Calculated properties

MACE-MPA-0 (machine-learned potential) gives orthorhombic AlGa₃NAs₃ (space group No. 25) a conventional cell volume (Z = 1) of 157.7 Å³.